DFT results

When Al substituting for Si (Al_Si) in walstromite (BaCa2Si3O9) (Wyckoff position 2i (0.38, 0.4, 0.78), at the chemical potential limit that most favours the defect) is calculated with r2SCAN with HSE06 band edges (remark: further charges may be stable), the formation energy with Fermi level at valence band top (charge +1) is 2.15 eV, the formation energy with Fermi level at valence band top (charge 0) is 1.51 eV and the formation energy with Fermi level at valence band top (charge -1) is 3.20 eV.